- Ni9VGe2 in P4/mmm: r²SCAN bulk elastic modulus 222 GPa